crystal  space group  functional  direct absorption coefficient at 589 nm [per μm]  ideal solar cell efficiency η (thickness L = 0.5 μm, direct absorption) [%]
cubic Hf3N4  I-43d, cubic  r2SCAN shifted to the HSE06 gap  0.015  4.8